DFT results

magnesium cadmium scandium nitride MgCdScN in Pm, Pm chemical order, 33% hetero-pairs | r2SCAN | energy relative to the P2/m ordering: -13.90 meV per atom